Simulation summary

rhombohedral HfMg2Zn9 (No. 166) was studied in DFT-r2SCAN, where its mean interband ε″ (800–2500 nm) equals 46.
Within DFT-r2SCAN, orthorhombic GeRh5Sc2 (No. 55) is found to have a mean interband ε″ (800–2500 nm) of 40.
Within DFT-r2SCAN, tetragonal CoMnP2Sr (No. 119) is found to have a mean interband ε″ (800–2500 nm) of 15.
CoNiPt (I4mm) was studied in DFT-r2SCAN, where its mean interband ε″ (800–2500 nm) equals 47.
Within DFT-r2SCAN, ScHf3Si4 (Pm) is found to have a mean interband ε″ (800–2500 nm) of 34.
tetragonal AlCNbTi2 (No. 123) was studied in DFT-r2SCAN, where its mean interband ε″ (800–2500 nm) equals 35.
Within DFT-r2SCAN, YSi (Pnma) is found to have a mean interband ε″ (800–2500 nm) of 18.
Within DFT-r2SCAN, tetragonal AuCo2Zr2 (No. 127) is found to have a mean interband ε″ (800–2500 nm) of 33.
tetragonal Ir4La2MgP3 (No. 115) was studied in DFT-r2SCAN, where its mean interband ε″ (800–2500 nm) equals 23.
orthorhombic Sc5Ti (No. 65) was studied in DFT-r2SCAN, where its mean interband ε″ (800–2500 nm) equals 32.
Ti5GeSb3 (P63/mcm) was studied in DFT-r2SCAN, where its mean interband ε″ (800–2500 nm) equals 43.
Within DFT-r2SCAN, tetragonal Cu4InLa2Sn3 (No. 115) is found to have a mean interband ε″ (800–2500 nm) of 24.
hexagonal Hf5In3P (No. 193) was studied in DFT-r2SCAN, where its mean interband ε″ (800–2500 nm) equals 29.
Within DFT-r2SCAN, zirconium thallium carbide MAX phase is found to have a mean interband ε″ (800–2500 nm) of 24.
Within DFT-r2SCAN, hexagonal P4V6Zr (No. 187) is found to have a mean interband ε″ (800–2500 nm) of 45.
Within DFT-r2SCAN, tetragonal Au2Pd6Zr (No. 136) is found to have a mean interband ε″ (800–2500 nm) of 30.
Within DFT-r2SCAN, monoclinic Ga3Pt7 (No. 12) is found to have a mean interband ε″ (800–2500 nm) of 47.
tetragonal BiHfZr (No. 129) was studied in DFT-r2SCAN, where its mean interband ε″ (800–2500 nm) equals 26.
Within r2SCAN+rVV10, La5PdSe4 (I4/mmm) is found to have a mean interband ε″ (800–2500 nm) of 21.
HfCuGaAl (Pmmm) was studied in DFT-r2SCAN, where its mean interband ε″ (800–2500 nm) equals 20.
tetragonal Rh3ScTi2 (No. 123) was studied in DFT-r2SCAN, where its mean interband ε″ (800–2500 nm) equals 32.
Within DFT-r2SCAN, monoclinic IrNi3Sb8 (No. 10) is found to have a mean interband ε″ (800–2500 nm) of 27.
Within DFT-r2SCAN, orthorhombic B4La2Rh5 (No. 69) is found to have a mean interband ε″ (800–2500 nm) of 30.
Ta2PdGa3 (P63/mmc) was studied in DFT-r2SCAN, where its mean interband ε″ (800–2500 nm) equals 39.